Within r²SCAN+D4, B2NP [P-4m2] is found to have a volume of the unit cell (4 atoms) of 34.55 Å³ and a volume per atom of 8.638 Å³.